BaPaTiTaO6 [P4/mmm] by r2SCAN meta-GGA → largest atomic moment 0.20 μB, magnetisation 0.00 T, lead of parallel spins over the best other order -5 meV per magnetic atom
CoSnF$_6$ [R$\bar{3}$] by r2SCAN+U → largest atomic moment 2.66 μB, magnetisation 0.00 T, lead of parallel spins over the best other order -1 meV per magnetic atom
GdAu$_2$ [P6/mmm] by r2SCAN meta-GGA → largest atomic moment 7.18 μB, magnetisation 1.32 T, size of the spin polarisation at Fermi level 9 %, lead of parallel spins over the best other order 12 meV per magnetic atom
AgPdF$_6$ [P$\bar{1}$] by r2SCAN meta-GGA → largest atomic moment 0.55 μB, magnetisation 0.11 T, lead of parallel spins over the best other order 2 meV per magnetic atom
BeV$_4$O$_5$ [Cm] by r2SCAN meta-GGA → largest atomic moment 2.04 μB, magnetisation 0.00 T, lead of parallel spins over the best other order -379 meV per magnetic atom
La$_2$CuTiO$_6$ [P2$_1$/m] by r2SCAN meta-GGA → largest atomic moment 0.60 μB, magnetisation 0.00 T, lead of parallel spins over the best other order -72 meV per magnetic atom
TiMnPd$_2$Sb$_2$ [I$\bar{4}$2d] by DFT (PBE) → largest atomic moment 4.10 μB, magnetisation 0.00 T, lead of parallel spins over the best other order -23.3 meV per magnetic atom
RbV$_2$O$_4$ [I4/mmm] by r2SCAN meta-GGA → largest atomic moment 1.00 μB, magnetisation 0.00 T, size of the spin polarisation at Fermi level 0.0 %, lead of parallel spins over the best other order -9 meV per magnetic atom
KTiO$_2$ [I$\bar{4}$2d] by r2SCAN+U → largest atomic moment 0.59 μB, magnetisation 0.00 T, lead of parallel spins over the best other order -22 meV per magnetic atom
RbNaFe$_2$O$_4$ [Pc] by DFT (PBE) → largest atomic moment 3.19 μB, magnetisation 0.00 T, lead of parallel spins over the best other order -651.6 meV per magnetic atom
KTcO(AsO$_4$) [C2/c] by r2SCAN meta-GGA → largest atomic moment 1.19 μB, magnetisation 0.24 T
AgCr2OF5 [P4/mbm] by r2SCAN+U → largest atomic moment 2.34 μB, magnetisation 0.00 T, lead of parallel spins over the best other order -65 meV per magnetic atom